First-principles data

With r²SCAN, we obtain for AlIn3PAs3 (space group Pmm2, No. 25) (at a pressure of 1 GPa) a lowest optical phonon at the zone centre (negative if imaginary) of 47.99 cm⁻¹.
With r²SCAN, we obtain for CrSc2N3 (space group P-3m1, No. 164) a density of 4.89 g/cm³, an energy above competing phases of 2 meV/atom and a cohesive energy of 6.06 eV/atom.
Calculations on Ag2TiSeTe2 (space group Cmc21) with PBEsol (remark: doubtful: the gap is so narrow that the bands may be crossed or inverted) yield a calculated band gap of 0.13 eV.
Calculations on GaZn2Ni4Ge (space group P4/mmm, No. 123) with r²SCAN yield a shear modulus of 45 GPa and a Young's modulus of 125 GPa.
Calculations on HfGa2O5 (space group Cmcm, No. 63) with r²SCAN yield a mean electron mass of 0.37 m_e.
Calculations on a randomly mixed alloy of Cu2HgGe0.467Sn0.533S4 (space group I-42m, No. 121) with r²SCAN yield a volume of 20.6 Å³/atom.
With r²SCAN, we obtain for ZnAgF5 (space group P-1, No. 2) a bulk over shear modulus of 1.29, a longitudinal sound speed of 3.28 km/s, a transverse sound speed of 2.03 km/s, a mean sound speed of 2.23 km/s, a Debye temperature of 279 K and a minimum lattice thermal conductivity of 0.72 W/(m K).
With r²SCAN, we obtain for PdRuSr2N (space group P4/mmm, No. 123) an absorption of a small sphere in water (400 to 700 nm) of 31 μm²/μm³ and an absorption of a small sphere in water (700 to 1350 nm) of 8.1 μm²/μm³.